DFT results

| crystal | symmetry | case | theory | remark | result |
|---|---|---|---|---|---|
| pyrite-type magnesium peroxide | - | Mg vacancy defect, in equilibrium with the host's decomposition products | r2SCAN with HSE06 band edges | further charges may be stable | charge-state +1 formation energy (EF at the VB maximum) 1.95 eV; charge-state 0 formation energy (EF at the VB maximum) 3.02 eV; charge-state -1 formation energy (EF at the VB maximum) 4.83 eV; charge-state -2 formation energy (EF at the VB maximum) 7.30 eV |
| magnesium tetraphosphide (MgP₄) | P2₁/c | substitutional Si on the P site, crystallographic site 4e at (0.4, 0.61, 0.1), synthesis conditions most favoring the defect | r2SCAN with HSE06 band edges | - | charge-state 0 formation energy (EF at the VB maximum) 1.52 eV; charge-state -1 formation energy (EF at the VB maximum) 1.62 eV |
| AlSiP₃ | Pnma | substitutional Ge on the P site, 8d site (0.11, 0.06, 0.61), growth conditions most favorable to the defect | r2SCAN with HSE06 band edges | - | charge-state 0 formation energy (EF at the VB maximum) 1.71 eV; charge-state -1 formation energy (EF at the VB maximum) 1.84 eV |
| Ca₂Zr₃O₈ (calcium zirconium oxide) | C2/m | substitutional Al on the Zr site, lattice site 2a (0 0 0), growth environment most favourable for its incorporation | r2SCAN with HSE06 band edges | further charges may be stable | charge-state +1 formation energy (EF at the VB maximum) 0.90 eV; charge-state 0 formation energy (EF at the VB maximum) 1.76 eV; charge-state -1 formation energy (EF at the VB maximum) 3.29 eV |
| ordered BeTe₀.₅Se₀.₅ | I4̄2d | substitutional N on the Te site, in the growth environment that most promotes this defect | r2SCAN with HSE06 band edges | - | charge-state 0 formation energy (EF at the VB maximum) 3.07 eV; charge-state -1 formation energy (EF at the VB maximum) 3.17 eV |
| Ag₂GeS₃ | Cmc2₁ | S vacancy defect, 8b site (0.16, 0.2, 0.39), under growth conditions most favorable to the defect | r2SCAN with HSE06 band edges | further charges may be stable | charge-state 0 formation energy (EF at the VB maximum) 0.84 eV |
| KZr(HPO₄)(PO₄) | P2/c | interstitial H, in the growth environment that most promotes this defect | r2SCAN with HSE06 band edges | - | charge-state +1 formation energy (EF at the VB maximum) -2.42 eV |
| WMoS4 | P-3m1 | interstitial Mo, in the growth that favours it most | r2SCAN+rVV10 with HSE06 band edges | - | charge-state +1 formation energy (EF at the VB maximum) 3.64 eV; charge-state 0 formation energy (EF at the VB maximum) 4.76 eV; charge-state -1 formation energy (EF at the VB maximum) 6.13 eV |
| HgBeS₂ (mercury beryllium sulfide) | Pna2₁ | substitutional Al on the Be site, in the growth environment that most promotes this defect | r2SCAN with HSE06 band edges | - | charge-state +1 formation energy (EF at the VB maximum) -1.43 eV; charge-state 0 formation energy (EF at the VB maximum) 1.12 eV; charge-state -1 formation energy (EF at the VB maximum) 3.96 eV |
| intermetallic SrMg₂Bi₂ | P3̄m1 | substitutional Al on the Mg site, in the growth environment that most promotes this defect | r2SCAN+rVV10 with HSE06 band edges | - | charge-state +1 formation energy (EF at the VB maximum) -0.15 eV; charge-state 0 formation energy (EF at the VB maximum) 0.82 eV |
| calcium selenogallate (CaGa₂Se₄) | I422 | Ca vacancy defect, in the growth environment that most promotes this defect | r2SCAN+rVV10 with HSE06 band edges | - | charge-state 0 formation energy (EF at the VB maximum) 1.88 eV; charge-state -1 formation energy (EF at the VB maximum) 2.33 eV; charge-state -2 formation energy (EF at the VB maximum) 2.96 eV |
| BiAl2Se4 | P4/nnc | P on Se's site, in the growth that favours it most | r2SCAN+rVV10 with HSE06 band edges | further charges may be stable | charge-state +1 formation energy (EF at the VB maximum) 0.87 eV; charge-state 0 formation energy (EF at the VB maximum) 1.41 eV; charge-state -1 formation energy (EF at the VB maximum) 2.29 eV |